Simulation summary

C$_{12}$H$_{13}$ClN$_{2}$OS (space group P-1, no. 2) | r2SCAN+rVV10 | average volume per atom 10 Å^3/atom